Computed values

| Crystal | Space group | Case | Theory | Remark | Result |
|---|---|---|---|---|---|
| BiRhSe | P213 | at 300 K | r2SCAN | - | cubic forces at classical thermal displacements percent of harmonic 15; four phonon percent of heat carrying phonons scattering 3; tunnelling percent of conductivity 1 |
| Ti$_4$InN$_5$ | C2, no. 5 | - | r2SCAN | - | density 5.54 g/cm³; energy above competing phases 40 meV/atom; cohesive energy 6.07 eV/atom; states at Fermi level 0.31 per eV per atom |
| InAsS$_4$ | I-4, no. 82 | S-site F (F$_{\mathrm{S}}$) | HSE06 | further charges may be stable | transition level above valence band (+1/-1) 1.50 eV; transition level below conduction band (+1/-1) 1.43 eV |
| Pa$_3$Sc$_3$LiS$_8$ | R-3m, no. 166 | - | r2SCAN | - | site moments (Sc) -0.08 μB; site moments (Pa) 0.94 μB |